{"formula": "YAcAu2Si2", "sg": "P-3m1", "xc": "r2SCAN", "enthalpy of formation [eV/atom]": -0.91}
{"formula": "tetragonal SnNi2Y5", "sg": "I4/mcm, no. 140", "xc": "r2SCAN", "enthalpy of formation [eV/atom]": -0.46}